Task: estimate the r²SCAN+U result for Ce6O12Ta in R-3, no. 148.
Answer: resistivity times mean free path along worst axis 183 ×10⁻¹⁶ Ω m² and spin polarisation of current 100 %

Q: What does DD-RSH-CAM give for Li on Sr's site in rock-salt SrO in Fm-3m (remark: further charges may be stable)?
A: The transition level above valence band (0/-1) is 1.95 eV and the transition level below conduction band (0/-1) is 4.44 eV.

Task: estimate the r²SCAN+U+rVV10 result for CrF6O2Sb in P-1, no. 2.
Answer: largest spin moment within a sphere 0.80 μB

Task: estimate the r²SCAN+rVV10 result for CuInTiTe3 in P21/m.
Answer: permittivity at 633 nm (ε1) 8.7 and permittivity at 633 nm (ε2) 20